Task: estimate the HSE06 result for the (N_{Ge}–As_{Ge}) defect complex in diamond-cubic Ge (remark: shallow levels aren't counted).
Answer: only stable charge 0 e

Task: estimate the HSE06 result for C12H12AgNO3S (P21).
Answer: calculated band gap 3.88 eV

Task: estimate the GAM result for Ta3Pb (P4/mmm).
Answer: lowest optical phonon at the zone centre (negative if imaginary) 117.8 cm⁻¹

Q: What does HSE06 give for Sb2TeSe2 (R-3m)?
A: The calculated least direct gap is 0.82 eV and the calculated band gap with spin-orbit coupling is 0.57 eV.

Task: estimate the r²SCAN result for Ag2PHSe4 (#1).
Answer: electron density of states mass 0.31 m_e, effective density of conduction states at 300 K 4.4e+18 per cm³, distance to the next conduction band 0.62 eV, hole mass 1.1 m_e, hole density of states mass 1.6 m_e and effective density of valence states at 300 K 5e+19 per cm³

Task: estimate the r²SCAN+rVV10 result for the (11-20) surface of Ba3V2O8 (R-3m).
Answer: surface energy 0.85 J/m2

Q: What does PBEsol give for AlGa3CO4 (#9)?
A: The longitudinal speed of sound in a polycrystal is 6.709 km/s, the transverse speed of sound in a polycrystal is 3.632 km/s and the elastic Debye temperature is 508.2 K.

Task: estimate the r²SCAN result for Y3CuN (#63).
Answer: nearest neighbours (Y–N) 2.43 Å and nearest neighbours (Y–Cu) 2.89 Å

In the lab, K2Zn(CN)4 (Fd-3m) shows a formation enthalpy of -100 kJ/mol, or -0.09422 eV/atom (298 K).
Task: estimate the r²SCAN+D4 result for cyanospinel K2Zn(CN)4.
Answer: energy of formation -0.20 eV/atom

Task: estimate the r²SCAN+rVV10 result for C28H34CuN4O6 (#2).
Answer: elastic constant (C44) 5.1 GPa, elastic constant (C55) 5.6 GPa, elastic constant (C66) 8.1 GPa, elastic constant (C14) 1.5 GPa, elastic constant (C15) -0.3 GPa and elastic constant (C16) 5.1 GPa

Q: What does r²SCAN give for Sr2RuO5 (#62)?
A: The energy above hull is 14 meV/atom, the cohesive energy is 5.17 eV/atom and the density is 5.57 g/cm³.

Q: What does r²SCAN give for CaNi3Ga2 (#191)?
A: The nearest neighbours (Ni–Ga) is 2.41 Å and the nearest neighbours (Ca–Ga) is 3.01 Å.

Task: estimate the r²SCAN result for La2CuSn (#11).
Answer: mean field temperature 245 K and magnon bandwidth 402 meV

Q: What does v2-sregTM give for NbSe2 (#194) (-3% biaxial strain in the (0001) plane, other dimensions held)?
A: The density of states within about 0.4 eV of the Fermi level is 0.579 states/eV per atom.

Q: What does r²SCAN+rVV10 give for Cs3Pr2DyS6 (#12) (remark: 4f levels left out)?
A: The energy above hull is 7 meV/atom and the density is 4.70 g/cm³.

Task: estimate the r²SCAN result for ScPd5Ge (#123).
Answer: absorption of a small sphere in water (400 to 700 nm) 12 μm²/μm³ and absorption of a small sphere in water (700 to 1350 nm) 3.1 μm²/μm³

Task: estimate the r²SCAN with HSE06 band edges result for the Mg_{Cu} defect in kesterite Cu2ZnSnSe4 (#82) (site 2c at 0 0.5 0.25).
Answer: transition level above valence band (+1/0) 0.77 eV and transition level below conduction band (+1/0) 0.01 eV

Task: estimate the r²SCAN result for La6Ir2O (#14).
Answer: mean Bader charge (La) 1.00 e, mean Bader charge (Ir) -2.29 e and mean Bader charge (O) -1.44 e

Q: What does Meep, on r²SCAN give for Sr2Mn2CuAs2O2 (#119)?
A: The contrast of the mask's dense lines is 97.7 % and the mask's difference in best focus between two pitches is 6.5 nm.

Q: What does PBEsol give for AlGaTe2 (P4/nmm) (2 + 2 superlattice)?
A: The density of states within about 0.4 eV of the Fermi level is 0.409 states/eV per atom, the shear modulus (Hill average) is 25.19 GPa, the Young's modulus (Hill average) is 65.90 GPa, the Poisson's ratio (Hill average) is 0.308, the longitudinal speed of sound in a polycrystal is 3.891 km/s and the transverse speed of sound in a polycrystal is 2.050 km/s.

Task: estimate the r²SCAN result for KNaOsF6 (#149).
Answer: cohesive energy with spin-orbit coupling 4.14 eV/atom

Task: estimate the HSE06 result for YCoIn5 (#123).
Answer: density of states within about 0.2 eV of the Fermi level 0.270 states/eV per atom

Task: estimate the r²SCAN+rVV10 result for the (110) surface of Ag2TeS3 (Cmc21) (ending in 2 S over Ag).
Answer: tensile surface stress averaged over directions 0.3 N/m

Task: estimate the r²SCAN result for ZnSnSe3 (#148).
Answer: mean electron mass 0.11 m_e

Task: estimate the r²SCAN with HSE06 band edges result for the Va_{O} defect in LaCuOSe (#129) (remark: further charges may be stable).
Answer: unpaired electrons (charge +2) 0.00, unpaired electrons (charge +1) 1 and unpaired electrons (charge 0) 0.00

Task: estimate the r²SCAN result for CuCd2NpO6 (#12).
Answer: sizes of spin moments (with spin-orbit coupling, Cu) 0.62 μB and sizes of spin moments (with spin-orbit coupling, Np) 0.96 μB

Q: What does r²SCAN+rVV10 give for monolayer phosphorene on Ag(110)?
A: The unrelaxed work of separation is 0.969 J/m², the spacing is 2.479 Å, the work function of the contact is 4.181 eV and the change of vacuum level on adding the sheet is 0.254 eV.

Q: What does r²SCAN+rVV10 give for CoSi2(111) deposited on MgCN2(01-12) (remark: this method failed a lab check: work of separation)?
A: The work of separation is 0.60 J/m².

Task: estimate the r²SCAN result for CsBa5Ta4Nb2O18 (#187).
Answer: shear modulus 78 GPa and Young's modulus 201 GPa

Task: estimate the r²SCAN result for CaLaPd2P2 (#164).
Answer: shear modulus 43.0 GPa, Young's modulus 112 GPa, Poisson ratio 0.30, density 6.14 g/cm³, hydrostatic bulk modulus 90.7 GPa and universal anisotropy index 0.55

Task: estimate the r²SCAN+rVV10 result for Cs4Hf2OF12 (#1).
Answer: shear modulus 11 GPa and Young's modulus 30 GPa

Task: estimate the r²SCAN+U result for WO2F (#15) (at 300 K).
Answer: frequency below which heat is carried (50%) 101 cm-1 and frequency below which heat is carried (90%) 299 cm-1